DFT results

EuMn2P2 (P-3m1) by r2SCAN → lowest ω_opt(Γ) (< 0 if imaginary) 121.1 cm^-1
Y7ScO12 (C2/c), p-type conduction by HSE06 + spin-orbit coupling (remark: The holes are so heavy that they may hop rather than move in bands, which the calculation assumes) → Seebeck coefficient (1e+18 cm⁻³ doping, 900 K) 837 μV/K, Seebeck coefficient (1e+19 cm⁻³ doping, 900 K) 638 μV/K, Seebeck coefficient (1e+20 cm⁻³ doping, 900 K) 440 μV/K, Seebeck coefficient (1e+21 cm⁻³ doping, 900 K) 241 μV/K
SiGeO4 (Cc), (001)-plane biaxial strain: +0.8% by PET-OMat-S (machine-learned potential) → strain-induced change in total energy 0.502 meV/atom, ⟨σ∥⟩ (tension positive) 0.610 GPa
Rb2Sn2O3 (R-3m) by HSE06 + spin-orbit coupling → intrinsic σ/τ at 900 K 0.00010 ×10¹⁸ per Ω m s
Tl2CeAcSe4 (P2/m) by r2SCAN+rVV10 → net magnetization 0.12 Bohr magnetons per atom
MnFe (Pm-3m) by PBEsol → DOS within ~0.4 eV of EF 1.341 states/eV per atom, degree of spin polarisation around EF 54.01 %, largest atomic spin magnetic moment 1.622 μB
BiFeO3 (R3m) by r2SCAN+U → net magnetization 0.00 Bohr magnetons per atom [expt.: BiFeO3 (perovskite): saturation moment per atom 0.01 μB (in a saturating field, 5 K, weak ferromagnetism of canted antiferromagnet, epitaxial film, SQUID magnetometry)]
BaSrAl4O8 (P1) by GAM → ΘD (elastic) 437.0 K
CrMnRuSi (F-43m) by r2SCAN → density of electronic states at εF 0.53 per eV per atom
CdTaN2 (I41/amd) by PET-MAD-S 1.6 (machine-learned potential) → lowest ω_opt(Γ) (< 0 if imaginary) 31.50 cm^-1
LaAcO2Te (I4mm) by r2SCAN → non-SOC r2SCAN band gap 2.55 eV
Sr3TeS2 (Immm), Li replacing Sr (LiSr), 2a position (0, 0, 0), optimal growth conditions for forming this defect by r2SCAN+rVV10 with HSE06 band edges (remark: further charges may be stable) → formation energy (charge 0, Fermi level at VBM) 1.26 eV, formation energy (charge -1, Fermi level at VBM) 1.60 eV
TlTiWO5F (Ima2) by r2SCAN → mean atoms-in-molecules (AIM) charge on Tl 0.86 e, mean atoms-in-molecules (AIM) charge on Ti 2.39 e, mean atoms-in-molecules (AIM) charge on W 3.16 e, mean atoms-in-molecules (AIM) charge on O -1.13 e, mean atoms-in-molecules (AIM) charge on F -0.75 e
BaCaMnO4 (I4mm), uniaxial strain ∥ [001]: +0.5% by r2SCANh → theoretical bandgap energy 1.83 eV
SmMg2Cu9 (P63/mmc) by r2SCAN → nearest-neighbour spacing d(Cu–Cu) 2.45 angstrom, Mg–Cu nearest-neighbor distance 2.86 angstrom, Sm–Cu nearest-neighbor distance 2.88 angstrom
Zr2TiCu (110) (P4/mmm), 8.7 Å thick film by r2SCAN+D3(BJ)-ATM → work function 3.96 eV
Pb2ZrTiO6(110) [perovskite (100)]/Sr3As4(110) interface by r2SCAN+rVV10 with HSE06 band edges → hole barrier from the film into the substrate -2.25 eV
Ca2Ir2ZnAl (Ibam) by r2SCAN → real part of the dielectric constant at a wavelength of 633 nm -4.9, imaginary part of the relative permittivity at 633 nm 23
Sr3Tm2Si5 (Immm) by r2SCAN (remark: 4f levels left out) → theoretical bandgap energy 0.00 eV
Fd-3m SrPd2(100) on Pnma CaZrO3(010), fit 2 by r2SCAN+rVV10 with HSE06 band edges (remark: this method failed a lab check: a barrier's change between two metals on one substrate) → Ec − EF at the interface 2.11 eV, EF − Ev at the interface 3.52 eV
Rb2Cu2TiS4 (P42/mcm), N on S's site, in the growth that favours it most by r2SCAN with HSE06 band edges → formation energy (charge +1, Fermi level at VBM) 2.14 eV, formation energy (charge 0, Fermi level at VBM) 2.50 eV, formation energy (charge -1, Fermi level at VBM) 3.73 eV
Ca2Au17 (R-3m) by r2SCAN → imaginary part of the interband dielectric function at 3 eV 9.4, imaginary part of the interband dielectric function at 5 eV 5.2
Mn7V5O16 (P21/c) by r2SCAN+U → mh at 3° to the (001) plane normal 6.3 mₑ, hole eff. mass (b direction) 12 mₑ, hole effective mass at 3° from the a axis 18 mₑ
NiPdAu (P4/nmm) by r2SCAN → μ0M 0.27 T, spin polarization P at the Fermi energy -45 %